Calculations on BiScS$_2$ (space group R-3m, no. 166) with r2SCAN yield a total DOS at the Fermi energy calculated with SOC of 0.16 per eV per atom.
Calculations on ScHfPd4Ga2 (space group P-6m2) with r2SCAN yield a total DOS at the Fermi energy calculated with SOC of 0.57 per eV per atom.
Calculations on Pt$_7$CuBi$_2$Sb$_2$ (space group I4/mmm, no. 139) with r2SCAN yield a total DOS at the Fermi energy calculated with SOC of 0.60 per eV per atom.
Calculations on Y2IrGe2 (space group C2/m) with r2SCAN yield a total DOS at the Fermi energy calculated with SOC of 0.40 per eV per atom.
With r2SCAN, we obtain for Y$_5$AgAu$_4$ (space group P4/mmm, no. 123) a total DOS at the Fermi energy calculated with SOC of 0.48 per eV per atom.
Calculations on Zr$_3$Bi$_2$Te (space group Cmcm, no. 63) with r2SCAN yield a total DOS at the Fermi energy calculated with SOC of 0.17 per eV per atom.
Calculations on Cu$_2$PdSiTe$_4$ (space group I-42m, no. 121) with r2SCAN+rVV10 yield a total DOS at the Fermi energy calculated with SOC of 0.50 per eV per atom.
With r2SCAN, we obtain for Hf2FeB2 (space group Cmmm) a total DOS at the Fermi energy calculated with SOC of 0.42 per eV per atom and an E$_{coh}$ (SOC) of 6.45 eV/atom.